First-principles data

| Formula | Symmetry | Case | Method | log₁₀ of the copper tracer diffusion coefficient D* (or its upper limit) in the pristine crystal at 600 K, from MD with a universal interatomic potential [cm²/s] | Activation energy for Cu diffusion in the perfect crystal from MD with a universal potential [eV] |
|---|---|---|---|---|---|
| copper sulfide Cu17S8 | P-1, triclinic | element: Cu, temperature: 600, vacancies: 0 | PET-MAD, by classical dynamics | -4.92 | 0.16 |